Computed values

formula; space group; method; remark; net moment [μB/formula unit]
CoBeSi; P4/nmm; r2SCAN; -; 0.00
tetragonal calcium tin antimonide (Ca₄SnSb); P4/mmm, no. 123; r2SCAN; -; 0.00
orthorhombic ScNi₅ intermetallic; Cmmm, no. 65; HSE06; -; 2.93
GeSiAs2; Pnma; r2SCAN+rVV10; -; 0.00
tetragonal niobium rhodium phosphide (Nb₄RhP); I422, no. 97; r2SCAN; -; 0.00
tetragonal Sc₃Cu₄ intermetallic; I4/mmm, no. 139; PBEsol; other calculations of this phase find no net moment; 0.62
rutile TiO₂; P4₂/mnm, no. 136; HSE06; -; 0.00
hexagonal CeNi₂Al₃ intermetallic; P6/mmm, no. 191; optB88-vdW; -; 0.00
tetragonal NbMnAu₂ intermetallic; P4/mmm, no. 123; r2SCAN; -; 0.00
orthorhombic TaVPt₆ intermetallic; Cmmm, no. 65; PBEsol; another spin order may be lower; 0.61
NaHo3Ni4B16; I-4m2; PBEsol; 4f moments left out; 0.00
tetragonal Ca₅Zn₂Sn intermetallic; I4/mcm, no. 140; r2SCAN; -; 0.39
ZnInGaTe4; I-4; r2SCAN; -; 0.00
MnPt9Zn2; P4/mmm; r2SCAN; -; 4.14
Ru6GaSn; P-6m2; revPBE; another spin order may be lower; 2.03
monoclinic Ba₂GeP₂; P2₁/c, no. 14; r2SCAN; -; 0.00